Within DFT-HSE06, BeAl2GeN4 [Pmn21] is found to have a unit cell volume of 156.6 Å³ and a number of formula units Z of 2.
Within DFT-PBEsol, As1 Ca2 Mg1 N1 [#123] is found to have a volume of the conventional unit cell of 94.11 Å³, a number of formula units Z of 1 and a volume per atom of 18.82 Å³.
Within DFT-r2SCAN, bismuthinite (bismuth sulfide) is found to have a unit-cell volume (20 atoms) of 520.8 Å³.
Within DFT-r2SCAN, As1 Sc2 Sn1 [#63] is found to have a cell volume V (16 atoms) of 356.8 Å³.
Cu1 Ga1 Hg2 S4 [#121] was studied in BLYP, where its unit-cell volume (16 atoms) equals 394.3 Å³.
Within DFT-r2SCAN, Au8 Cu1 In7 Se16 [#3] is found to have a volume of the conventional unit cell (32 atoms) of 903.7 Å³.
Within DFT (LDA), Nb1 W5 [#164] is found to have a unit cell volume (6 atoms) of 94.07 Å³.
Within r²SCAN+rVV10, Ag1 Sc1 Se5 Zn3 [#31] is found to have a cell volume V (20 atoms) of 446.8 Å³ and a volume per atom of 22.34 Å³.
gallium phosphite [#6] was studied in DFT-PBE, where its unit cell volume (Z = 1) equals 298.4 Å³.
Within DFT-r2SCAN, Hg1 Ni2 Sb1 Te2 [#194] is found to have a conventional cell volume of 293.0 Å³, a number of formula units Z of 2 and a volume per atom of 24.42 Å³.
Within DFT-PBEsol, SrAl2S4 [I422] is found to have a unit cell volume (Z = 2) of 318.9 Å³ and a volume per atom of 22.78 Å³.
Sc2GaAlN4 [C2/m] was studied in DFT-r2SCAN, where its unit cell volume equals 162.3 Å³ and its number of formula units Z equals 2.
Within rev-vdW-DF2, Mo1 Se4 Ta1 [#187] is found to have a volume of the conventional unit cell (6 atoms) of 127.7 Å³.
Al5 Ga1 In5 S17 Sc1 Te1 [#1] was studied in DFT-HSE06, where its volume of the conventional unit cell equals 746.7 Å³, its number of atoms in the cell equals 30 and its volume per atom equals 24.89 Å³.
ScAlN2 [R-3m] was studied in DFT-PBEsol, where its volume of the conventional unit cell (hexagonal axes) equals 116.9 Å³ and its number of atoms in the cell equals 12.
Within PET-MAD-S 1.6 (machine-learned potential), B1 In1 N2 [#115] is found to have a unit-cell volume of 39.78 Å³ and a number of formula units Z of 1.